Calculated properties

Within DFT (r2SCAN), HfBa₄N₄ (P1̄) is found to have a bulk over shear modulus of 2.80, a longitudinal sound speed of 3.63 km/s, a transverse sound speed of 1.78 km/s, a mean sound speed of 2.00 km/s, a Debye temperature of 212 K and a minimum lattice thermal conductivity of 0.50 W/(m K).